DFT (PBEsol) run on Sr2Sb2O2S3 [C2/m], +2.4% biaxial strain in the (001) plane finished: lowest optical phonon at the zone centre (negative if imaginary) = -63.04 cm⁻¹